DFT results

Stillinger-Weber (force field) predicts that Cd$_2$Hg$_2$SSe$_3$ (space group P3m1) has a conventional cell volume of 217.0 Å³ and a number of atoms in the cell of 8.

DFT (r2SCAN) gives Pd$_3$Ga$_7$ (space group Im$\bar{3}$m) a unit cell volume of 676.8 Å³ and a number of formula units Z of 4.

DFT (r2SCAN) predicts that Mg6PtAl2 (space group P-62m) has a volume of the conventional unit cell of 174.2 Å³, a number of formula units Z of 1 and a volume per atom of 19.35 Å³.

optB88-vdW predicts that HfCl$_4$ (space group P2/c) has a cell volume of 267.0 Å³ and a number of formula units Z of 2.

DFT (r2SCAN) gives Y$_2$RhAgGa$_4$ (space group Amm2) a unit cell volume (Z = 2) of 297.0 Å³.

DFT (r2SCAN) predicts that KBiHf$_2$O$_6$ (space group P4/mmm) has a cell volume of 136.6 Å³ and a number of atoms in the cell of 10.

DFT (PBE) predicts that ZrNi$_3$B (space group Pm$\bar{3}$m) has a unit-cell volume (5 atoms) of 61.15 Å³.

DFT (r2SCAN) gives SrBiNpO$_6$ (space group P$\bar{3}$1c) a volume of the conventional unit cell (18 atoms) of 299.5 Å³ and a volume per atom of 16.64 Å³.